First-principles data

According to hybrid DFT (HSE06), rhombohedral Y₂GeS (space group R-3m, no. 166) has a unit cell volume (hexagonal axes) of 282.4 Å³ and a number of formula units Z of 3. At the RPBE level, cubic LaV₂Al₂₀ (space group Fd-3m, no. 227) shows a conventional cell volume (Z = 8) of 3172 Å³.